Simulation summary

lanthanum rhodium germanide LaRhGe2 (Cmcm) by r²SCAN -> thermal pressure at 300 K (a) 3.2 MPa/K, thermal pressure at 300 K (b) 3.1 MPa/K, thermal pressure at 300 K (c) 3.1 MPa/K
manganese rhodium arsenide MnRhAs (P-62m) by r²SCAN -> thermal pressure at 300 K (a) 5.8 MPa/K, thermal pressure at 300 K (b) 5.8 MPa/K, thermal pressure at 300 K (c) 5.8 MPa/K
chalcopyrite As2MgSi (I-42d) by r²SCAN -> thermal pressure at 300 K (a) 1.2 MPa/K, thermal pressure at 300 K (b) 1.2 MPa/K, thermal pressure at 300 K (c) 0.73 MPa/K
CHf2N4 (P-3m1) by r²SCAN -> thermal pressure at 300 K (a) 3.6 MPa/K, thermal pressure at 300 K (b) 3.6 MPa/K, thermal pressure at 300 K (c) 4.3 MPa/K
yttrium tantalum oxide Y3TaO7 (C2221) by r²SCAN -> thermal pressure at 300 K (a) 0.68 MPa/K, thermal pressure at 300 K (b) 2.7 MPa/K, thermal pressure at 300 K (c) 4.0 MPa/K
gadolinium gallium oxide Gd3GaO6 (Cmc21) by r²SCAN -> thermal pressure at 300 K (a) 3.5 MPa/K, thermal pressure at 300 K (b) 3.4 MPa/K, thermal pressure at 300 K (c) 3.5 MPa/K